{"formula": "Cu2In2Se3S", "sg": "C2", "xc": "HSE06", "conventional cell volume [Å³]": 383.8, "number of formula units Z": 2}
{"formula": "Ga6P5Sb", "sg": "P3m1", "xc": "PBEsol", "unit cell volume [Å³]": 256.6, "number of atoms in the cell": 12}
{"formula": "VW", "sg": "R-3m", "xc": "PBE", "cell volume (hexagonal axes, 6 atoms) [Å³]": 91.09, "volume per atom [Å³]": 15.18}
{"formula": "gamma-germanium nitride", "xc": "r²SCAN+SOC", "volume of the unit cell (56 atoms) [Å³]": 554.4, "volume per atom [Å³]": 9.901}
{"formula": "cesium magnesium bromide", "sg": "P6_3/mmc", "xc": "MS-PBEl", "volume of the conventional unit cell (Z = 2) [Å³]": 368.3}
{"formula": "Mg2Zn3S2Se3", "sg": "R3m", "xc": "r²SCAN", "cell volume (hexagonal axes, 30 atoms) [Å³]": 681.9}
{"formula": "PtNiAl2", "sg": "P2_1", "xc": "PBEsol", "unit cell volume (Z = 2) [Å³]": 106.5}
{"formula": "MgSnO2", "sg": "P3m1", "xc": "PBEsol", "unit cell volume (12 atoms) [Å³]": 175.2}